First-principles data

Q: What does at 2090 nm, r2SCAN carried to HSE06's gap by Miller's rule give for SnPSeS2 (space group Pc) (wavelength: 2090)?
A: The maximum phase-matched effective nonlinear coefficient at 2090 nm is 10.86 pm/V, the phase-matched figure of merit d_eff²/n³ at 2090 nm is 5.42 pm²/V², the orientationally averaged second-order non-linear coefficient d for a 2090 nm pump is 27.39 pm/V and the largest nonlinear optical coefficient d at 2090 nm with all waves polarised in the same direction is 46.50 pm/V.